Computed values

Mg4P6N12S in I-43m / r2SCAN / frequency ω of the strongest infrared-active mode: 1035 cm-1 / infrared intensity I$_{IR}$ of the strongest IR-active phonon: 14046 km/mol / total IR intensity: 28044 km/mol / highest polar longitudinal optical phonon frequency: 1175 cm-1
40La$_2$O$_3$-35Ta$_2$O$_5$-25Al$_2$O$_3$ glass (mol%) / r2SCAN+rVV10 (remark: a learned potential made the glass) / density ρ: 6.57 g/cc
C$_{22}$H$_{24}$N$_2$NiO$_8$ in P$\bar{1}$, no. 2 / r2SCAN+rVV10 / effective mass of holes at an angle of 7° to [101]: 16 m_e
W$_3$RhB$_3$ (tungsten rhodium boride) in Cmcm, no. 63 / r2SCAN / atomic volume: 10.9 Å³ per atom
Ca$_2$Ir$_5$B$_4$ (calcium iridium boride) in Fmmm, no. 69, copper substituting for iridium (CuIr) (site 3 of 3), site fraction 1/15 / PBEsol / substitution energy E$_{sub}$: 1.50 eV
Ti$_6$CSb in R$\bar{3}$, no. 148 / r2SCAN / ΔH$_f$: -0.46 eV per atom
SnGe2Si2 in Imm2 / r2SCAN / cell length a: 4.060 Å / lattice constant b: 4.064 Å / c-axis lattice parameter: 28.91 Å / density ρ: 4.458 g/cc / mean nearest-neighbor separation: 2.462 Å / d$_{min}$(Si–first shell): 2.406 Å
potassium triiodomercurate (KHgI$_3$) in Pna2$_1$, no. 33 / r2SCAN, of the electrons alone, at long wavelengths / optical anisotropy Δn: 0.075 / RI: 2.025